Simulation summary

AgTe2S4 [C2/m, No. 12] / r2SCAN+rVV10 / ε_2^inter(3 eV) 20 / ε_2^inter(5 eV) 6.3
Ba2Ca6Ir [Fm-3m, No. 225] / r2SCAN meta-GGA / ε_2^inter(0.5 eV) 62 / ε_2^inter(0.75 eV) 32 / ε_2^inter(1 eV) 18 / ε_2^inter(1.25 eV) 15 / ε_2^inter(1.5 eV) 11 / ε_2^inter(2 eV) 8.4
HfPt5Al [P4/mmm, No. 123] / r2SCAN meta-GGA / ε_2^inter(3 eV) 26 / ε_2^inter(5 eV) 8.7
Mg2In8Bi [P4/mmm, No. 123] / r2SCAN meta-GGA / ε_2^inter(3 eV) 6.1 / ε_2^inter(5 eV) 1.5
ZrZnIn [Amm2, No. 38] / r2SCAN meta-GGA / ε_2^inter(3 eV) 15 / ε_2^inter(5 eV) 11
Pd6As [P4/mmm, No. 123] / r2SCAN meta-GGA / ε_2^inter(0.5 eV) 86 / ε_2^inter(0.75 eV) 67 / ε_2^inter(1 eV) 40 / ε_2^inter(1.25 eV) 25 / ε_2^inter(1.5 eV) 23 / ε_2^inter(2 eV) 17
MoSi2-type Zr2Pd / r2SCAN meta-GGA / ε_2^inter(0.5 eV) 26 / ε_2^inter(0.75 eV) 40 / ε_2^inter(1 eV) 44 / ε_2^inter(1.25 eV) 30 / ε_2^inter(1.5 eV) 33 / ε_2^inter(2 eV) 26
SrNi [Cmcm, No. 63] / r2SCAN meta-GGA / ε_2^inter(0.5 eV) 27 / ε_2^inter(0.75 eV) 22 / ε_2^inter(1 eV) 20 / ε_2^inter(1.25 eV) 17 / ε_2^inter(1.5 eV) 16 / ε_2^inter(2 eV) 15
ThHf2N4 [Cmcm] / r2SCAN meta-GGA / ε_2^inter(0.5 eV) 0.04 / ε_2^inter(0.75 eV) 0.15 / ε_2^inter(1 eV) 1.1 / ε_2^inter(1.25 eV) 1.7 / ε_2^inter(1.5 eV) 2.4 / ε_2^inter(2 eV) 2.7
rock-salt ScS [Fm-3m] / r2SCAN meta-GGA / ε_2^inter(3 eV) 0.49 / ε_2^inter(5 eV) 4.5
Pd2Cu3Zn [C2/m] / r2SCAN meta-GGA / ε_2^inter(3 eV) 9.1 / ε_2^inter(5 eV) 6.2
Y8IrGe3Te4 [R-3m, No. 166] / r2SCAN+rVV10 / ε_2^inter(0.5 eV) 19 / ε_2^inter(0.75 eV) 13 / ε_2^inter(1 eV) 11 / ε_2^inter(1.25 eV) 15 / ε_2^inter(1.5 eV) 13 / ε_2^inter(2 eV) 9.8